Within HSE06, the (11-20) face of trigonal Zn2Au2YSr in P-3m1 (film thickness 9.1 Å) is found to have a work function of 3.28 eV.

monoclinic Pd8RhV2 in C2/m was studied in r²SCAN, where its per-atom electron population of the occupied V(3d) states equals 3.7, its vanadium 3d band centre (filled states only, Fermi level at zero) equals -2.09 eV, its per-atom electron population of the occupied Rh(4d) states equals 8.3, its rhodium 4d band centre (filled states only, Fermi level at zero) equals -2.10 eV, its per-atom electron population of the occupied Pd(4d) states equals 9.3 and its palladium 4d band centre (filled states only, Fermi level at zero) equals -3.12 eV.

hexagonal In2Pt4YCa in P-6m2 was studied in r²SCAN, where its calculated Eg equals 0.00 eV.

AsPSe3 in Ima2 was studied in r²SCAN+rVV10, where its volumetric mass density equals 2.95 g cm⁻³.